monoclinic Ca3MgPAsI2 (#6) by PET-MAD-S 1.6+D3(BJ) (machine-learned potential) => Hill shear modulus 20.69 GPa, VRH-averaged elastic modulus E 51.39 GPa, maximum zone-centre phonon frequency ω_max of the modelled cell 311.3 cm-1, ΔH_mix relative to Ca4PAsI2 (P2/m) and Mg4PAsI2 (P2/m) -23.08 meV per atom, Poisson's ratio from the Hill-averaged bulk and shear moduli 0.242, polycrystalline longitudinal sound velocity 4.082 km s⁻¹